DFT results

SevenNet-0 (machine-learned potential) gives InSb (Cmcm) (remark: doubtful) a lowest zone-centre optic mode frequency (negative when imaginary) of 12.09 cm⁻¹. r²SCAN+rVV10 predicts that C23H15NO (No. 2) has a mean atomic volume of 9.2 Å³ per atom. r²SCAN+rVV10 gives GeV2S7 (No. 1) an E_f of -0.74 eV/atom. HSE06 hybrid DFT gives K2CdSiSe4 (No. 121) (fixed K2CdSiTe4 cell) a mean nearest-neighbour distance of 2.703 Å and a mean distance between the selenium site and the 2 closest atoms of 2.553 Å. HSE06 hybrid DFT gives Rb4Zn6Ga4SnBi8Sb4 (No. 121) a theoretical Eg (direct) of 0.81 eV. r2SCAN meta-GGA predicts that MgWRh6 (No. 123) has a reflectivity for light of wavelength 450 nm of 70 %, a reflectivity for light of wavelength 550 nm of 67 %, a reflectivity for light of wavelength 633 nm of 70 % and a reflectivity for light of wavelength 650 nm of 69 %. r²SCAN+U predicts that KAlVF6 (No. 74) has a main component Vzz of the EFG tensor at K of -0.42 ×10²¹ V/m², a K quadrupolar asymmetry parameter ηQ of 0.11, a K quadrupolar coupling magnitude of 0.612 MHz, a position of the highest-frequency peak in the potassium NQR spectrum of 0.306 MHz, a main component Vzz of the EFG tensor at Al of 1.24 ×10²¹ V/m² and an Al quadrupolar asymmetry parameter ηQ of 0.04. r²SCAN+rVV10 gives NaAg2PtBr8 (No. 10) an interband imaginary permittivity ε″ at 3 eV of 2.7 and an interband imaginary permittivity ε″ at 5 eV of 2.9.